DFT results

## NaYP2S6 (P-1), neutral S vacancy (site 1 of 6), calculated in a cell of 40 atoms
r²SCAN results
average outward relaxation of the first-neighbor shell around the defect: -0.254 Å
maximum displacement of a host atom from its unrelaxed position: 0.277 Å

## Ba3Cr2WO9 (P6_3/mmc)
r2SCAN+U results
shortest W–O bond length: 1.93 Å
shortest Cr–O bond length: 1.95 Å
shortest Ba–O bond length: 2.76 Å

## BaNiRhAs2 (I-4m2)
r²SCAN results
unsigned quadrupole coupling constant (QCC) of As: 7.60 MHz
As NQR frequency ν_NQR (highest line): 3.87 MHz

## MoAl5 on ZnTe(110)
r2SCAN with HSE06 band edges results
remark: this method failed its lab check
barrier height ΦBn: 1.14 eV
barrier height ΦBp: 0.82 eV